Compound, Symmetry, Method, Remark, Result
Ga2Zn2Sm, I4/mmm, DFT-r2SCAN, 4f moments left out, net moment 0.00 μB/formula unit
Be2Os2MnV3, C2, DFT-r2SCAN, -, net magnetic moment 0.6 μB per formula unit
Zr4CON2, Pmmm, DFT-PBE, -, net magnetic moment 0.00 μB per formula unit
Ni5Si, Cmmm, DFT-r2SCAN, -, net magnetic moment 1.87 μB per formula unit
Bi2Mn2BaO, P4/mmm, DFT-HSE06, -, total magnetic moment 0.00 μB/formula unit
IrFeSbO6, P-42_1m, DFT-r2SCAN, -, net moment per formula unit 0.00 μB
holmium(III) hydroxide, Imm2, r²SCAN+rVV10, 4f moments left out, net magnetic moment per f.u. 0.00 μ_B
Pd3Ru2Co, R32, DFT-PBEsol, another spin order may be lower, magnetic moment 2.25 μB per formula unit
Ga5Si, Cmce, DFT-r2SCAN, -, net magnetic moment 0.00 μB per formula unit
MoV7Y8O32, I-4, B3LYP, the magnetic order is undecided, magnetic moment per formula unit 1.00 μB
chromium(II) orthosilicate, Fddd, DFT-r2SCAN, in its own antiferromagnetic order, total magnetic moment 0.00 μB/formula unit
germanium monotelluride, Pnma, r²SCAN+rVV10, -, total spin moment 0.00 μB/formula unit
Ni9PtFe2, Cmmm, TPSS, another spin order may be lower, magnetic moment 11.72 μB per formula unit
NaKSe2S, P2_1, r²SCAN+rVV10, -, net magnetic moment 0.00 μB per formula unit
MoWN4, P-6m2, DFT-r2SCAN, -, net moment per formula unit 0.00 μB
CrMgF6, R-3, DFT-r2SCAN, -, magnetic moment 2.0 μB per formula unit